DFT results

Q: What does r²SCAN+U give for Mn12O5F19 (space group P1, #1)?
A: The Mn 3d projected DOS at the Fermi level (states/eV per Mn atom) is 0.34, the O 2p projected DOS at the Fermi level (states/eV per O atom) is 0.46 and the F 2p projected DOS at the Fermi level (states/eV per F atom) is 0.061.

Q: What does r²SCAN+rVV10 give for ordered Ta0.5Nb0.5Te2 (space group P1, #1)?
A: The Ta 5d projected DOS at the Fermi level (states/eV per Ta atom) is 0.67, the Nb 4d projected DOS at the Fermi level (states/eV per Nb atom) is 0.61, the Te 5s projected DOS at the Fermi level (states/eV per Te atom) is 0.010 and the Te 5p projected DOS at the Fermi level (states/eV per Te atom) is 0.20.

Q: What does r2SCAN meta-GGA give for Sr2Nb2O5N (space group P4/mmm, #123)?
A: The enthalpy of formation is -2.8 eV/atom.

Q: What does r²SCAN+rVV10 give for TlInSe2(100) (I4/mcm) grown on NaTmS2(0001) (R-3m)?
A: The work of separation is 0.252 J/m2, the minimum interfacial distance is 3.03 Å and the interface dipole potential is 1.26 eV.

Q: What does r2SCAN meta-GGA give for SbB4N5 (space group I-4) (on the lattice of AlB4N5)?
A: The calculated electronic band gap is 0.3 eV.

Task: estimate the r2SCAN meta-GGA result for LaSc2Al (space group P4/mmm, #123).
Answer: (ρλ)_max (worst transport axis) 23.2 ×10⁻¹⁶ Ω m²

Q: What does r²SCAN+rVV10 give for C5H5N3O (space group P21/c, #14)?
A: The ΔE(VB1–VB2) is 0.00 eV.

Q: What does r²SCAN+U+rVV10 give for Cs2AgNiCl6 (space group I4/mmm, #139)?
A: The electric field gradient (EFG) Vzz at nickel nuclei is -6.22 ×10²¹ V/m², the (Vxx − Vyy)/Vzz at the Ni site is 0.00, the magnitude of the Ni quadrupole coupling constant is 24.4 MHz and the highest nuclear quadrupole resonance frequency of nickel is 12.2 MHz.